First-principles data

## tetragonal Mo2CaBaO8 (I-4)
DFT-HSE06 results
remark: doubtful
directional harmonic mean hole mass ⟨1/mh*⟩⁻¹: 2.551 mₑ